Task: estimate the HSE06 + SOC result for the MgS/Zn0.5625Mg0.4375S0.75Te0.25 heterojunction, (001) orientation, at the in-plane lattice constant of GaAs.
Answer: electron barrier from the first layer into the second -0.268 eV, hole barrier from the first layer into the second -1.659 eV, calculated first layer's gap 4.534 eV and calculated second layer's gap 2.607 eV

Task: estimate the HSE06 + SOC result for the InxAl1−xSb (x = 0.5625)/InAs1−xSbx (x = 0.25) heterojunction, (001) orientation, at the in-plane lattice constant of In0.5Ga0.5Sb (remark: a layer has next to no gap).
Answer: electron barrier from the first layer into the second -1.138 eV, hole barrier from the first layer into the second 0.125 eV, calculated first layer's gap 0.900 eV and calculated second layer's gap -0.112 eV

Task: estimate the HSE06 + SOC result for the In0.125Al0.375Ga0.5As0.125Sb0.875/AlSb heterojunction, (001) orientation, at the in-plane lattice constant of InAs.
Answer: electron barrier from the first layer into the second 0.228 eV, hole barrier from the first layer into the second 0.238 eV, calculated first layer's gap 0.954 eV and calculated second layer's gap 1.419 eV

Task: estimate the HSE06 + SOC result for Hg0.6875Mg0.3125Se0.6875Te0.3125/Hg0.3125Mg0.6875Te on MgTe(001).
Answer: electron barrier from the first layer into the second 1.01 eV, hole barrier from the first layer into the second 0.231 eV, calculated first layer's gap 0.372 eV and calculated second layer's gap 1.61 eV